Calculated properties

compound & symmetry & system & method & Debye temperature derived from elastic moduli [K] \\
\hline
Hf2Ni2AlAs & I-42d & - & DFT-PBEsol & 379.3 \\
SnSiO$_{4}$ & Cmmm & - & DFT-r2SCAN & 755.6 \\
Cs3RbS2 & P-4m2 & - & DFT-PBEsol & 129.0 \\
W$_{2}$IrRu & P4/mmm & - & DFT-PBEsol & 414.0 \\
InScAlN3 & C2/m & - & DFT-PBEsol & 703.0 \\
Cs3KPd2H4 & Amm2 & - & DFT-r2SCAN & 126.5 \\
YScC3N6 & Cm & 1 + 1 superlattice & PET-OMAD-S (machine-learned potential) & 552.3 \\